Computed values

## Fe6Ga5 (space group C2/m), neutral Ga vacancy, site 4i at 0.12 0 0.47, Ga-rich
r2SCAN results
formation energy E_f: 1.42 eV

## rhombohedral Ag3 Co4 (space group R-3m)
PBEsol results
magnetic moment per atom: 0.96 μB/atom

## Na3LaO3 (space group Pm-3m)
mBJ results
computed mBJ band gap indirectness (E_dir − Eg): 0.00 eV

## tetragonal As1 Ga2 In1 P2 (space group I-4m2), under an applied pressure of 6 GPa
DD-RSH-CAM results
computed Eg (direct): 1.921 eV

## YPd3Al2 (space group P6/mmm)
optB88-vdW results
average volume per atom: 17.7 Å3/atom

## orthorhombic Ag1 H1 S1 (space group Aem2)
rVV10 results
remark: doubtful
harmonic mean of the directional hole effective masses: 0.529 m0

## tetragonal Cu4 Sn2 Sr1 (space group I4/mcm)
r2SCAN results
EFG tensor eigenvalue Vzz for Sr: 8.19 ×10²¹ V/m²
Sr-site field-gradient asymmetry parameter: 0.00
Sr quadrupolar coupling magnitude: 60.4 MHz
position of the highest-frequency peak in the strontium NQR spectrum: 10.1 MHz
EFG tensor eigenvalue Vzz for Cu: -2.30 ×10²¹ V/m²
Cu-site field-gradient asymmetry parameter: 0.56

## orthorhombic Ag2 F5 Rb1 Zn1 (space group Immm)
r²SCAN shifted to the HSE06 gap results
RI (long-wavelength limit): 1.61
clamped-ion dielectric permittivity ε(∞): 2.59
refractive index n (λ = 589 nm): 1.63
static electronic birefringence: 0.014
birefringence Δn at 589 nm: 0.015
Vd: 50

## Fm-3m titanium nitride (100)/F-43m ZrCoBi (110) stack
r²SCAN+rVV10 results
remark: this method failed a lab check: work of separation
ideal work of separation: 1.58 J m-2

## monoclinic ordered Cd0.75Zn0.25Se0.75Te0.25(010) surface (space group Cm), 8.6 Å thin film
r²SCAN+rVV10 results
computed Eg (direct): 1.960 eV

## Y2Nb2C3 (space group C2/m)
r2SCAN results
unscreened free-electron (Drude) plasma energy: 3.15 eV
minimum unscreened plasma energy over polarizations: 2.03 eV
lowest plasmon excitation energy: 16.46 eV
αs (opaque sample): 52 %
VLT (10 nm film): 35 %
hyperbolic bandwidth: 0.05 eV

## tetragonal Al4 Ge1 Rh1 (space group I41/amd)
r2SCAN results
interband part of Im ε(ω) at a photon energy of 3 eV: 23
interband part of Im ε(ω) at a photon energy of 5 eV: 9.0

## monoclinic H2 I2 Sn1 (space group C2/m)
r²SCAN+rVV10 results
mean Bader atomic volume of tin: 29.9 Å³
mean Bader atomic volume of hydrogen: 10.5 Å³
mean Bader atomic volume of iodine: 51.6 Å³

## hcp Ag (space group P63/mmc), +2% biaxial strain in the (11-20) plane
PET-OMat-S (machine-learned potential) results
strain energy Es: 4.873 meV per atom
mean in-plane normal stress in the tension-positive convention: 2.217 GPa

## cubic Fe2 La2 O7 (space group Fd-3m)
r²SCAN+U results
Fermi-level DOS projected onto La 5d orbitals (per eV per La atom): 0.016
Fermi-level DOS projected onto La 4f orbitals (per eV per La atom): 0.007
Fermi-level DOS projected onto Fe 3d orbitals (per eV per Fe atom): 0.17
Fermi-level DOS projected onto O 2p orbitals (per eV per O atom): 0.21

## P-6m2 tungsten mononitride (0001)/Pnma barium carbonate (100) stack
r²SCAN+rVV10 results
minimum interfacial distance: 1.98 Å
potential step due to the interface dipole: 2.10 eV